PBEsol gives TiNb2TaC4 in Pmmm a conventional cell volume (8 atoms) of 85.93 Å³.
PBEsol gives zinc-blende GaP in F-43m a unit cell volume (8 atoms) of 160.8 Å³ and a volume per atom of 20.10 Å³.
revTPSS predicts that TiOBr (titanium oxybromide) in Pmmn, #59 (remark: it relaxed far from the starting structure) has a unit-cell volume of 134.7 Å³, a number of formula units Z of 2 and a volume per atom of 22.45 Å³.
PBE+D3(BJ) predicts that tetragonal sodium alanate has a unit cell volume of 259.5 Å³, a number of formula units Z of 4 and a volume per atom of 10.81 Å³.
r2SCAN predicts that W₃CrPt₈ in Fmmm, #69 has a volume of the unit cell (Z = 4) of 722.4 Å³ and a volume per atom of 15.05 Å³.
PET-OMat-S+D3(BJ) (machine-learned potential) predicts that Hf₃ZrO₈ in Pmm2, #25 has a unit cell volume (12 atoms) of 133.1 Å³.
r2SCAN gives Ag₄SbS₄ in Cmcm, #63 a unit cell volume of 829.4 Å³ and a number of formula units Z of 4.
r2SCAN predicts that Mg₂Pt₆B in Fm3̄m, #225 has a unit cell volume (36 atoms) of 527.4 Å³.
PBE gives TiSi₂O₆ in C2, #5 a unit cell volume of 277.0 Å³ and a number of formula units Z of 2.
PBEsol gives Be₂Ag₄SiGeSe₈ in Amm2, #38 a conventional cell volume of 709.7 Å³ and a number of formula units Z of 2.
PBEsol predicts that SnC₂O₆ in C222, #21 has a volume of the unit cell of 216.0 Å³ and a number of formula units Z of 2.
r2SCAN predicts that YbPtSn in P6̄2m, #189 has a unit cell volume (9 atoms) of 193.8 Å³.
SevenNet-0 (machine-learned potential) predicts that YScO₃ (yttrium scandate) in Imma, #74 has a unit cell volume (20 atoms) of 257.4 Å³.
PET-MAD-S 1.6 (machine-learned potential) predicts that Y2AsTe in R-3m has a cell volume (hexagonal axes) of 325.4 Å³ and a number of formula units Z of 3.
AM05 predicts that CdSiF₆ in Fm3̄m, #225 has a volume of the conventional unit cell of 484.2 Å³ and a number of atoms in the cell of 32.
BEEF-vdW predicts that GeSiCSn in P4̄m2, #115 has a conventional cell volume (8 atoms) of 151.5 Å³.
PBE predicts that RuRh₃Pd₆ in P3m1, #156 has a unit-cell volume (Z = 1) of 148.2 Å³.
r2SCAN predicts that Ca₂NiPtGa in Imm2, #44 has a unit cell volume (Z = 2) of 201.2 Å³.
AM05 predicts that KAgO₂ in C2/c, #15 has a unit cell volume (Z = 4) of 321.8 Å³ and a volume per atom of 20.11 Å³.
r2SCAN gives ZnH₄As₂O₈ in I4̄2d, #122 a volume of the conventional unit cell of 777.6 Å³ and a number of formula units Z of 4.
rVV10 gives Ga4Al4Se7S in P3m1 a volume of the conventional unit cell of 404.2 Å³ and a number of formula units Z of 1.
PBE gives Rb₄SnO₄ in P1̄, #2 a unit cell volume (18 atoms) of 426.2 Å³ and a volume per atom of 23.68 Å³.
MACE-MPA-0 (machine-learned potential) predicts that SiC in P3m1 has a unit-cell volume (Z = 5) of 105.7 Å³.
PBEsol predicts that Cu₆In₂SnSb in P6̄m2, #187 has a volume of the unit cell (10 atoms) of 168.1 Å³.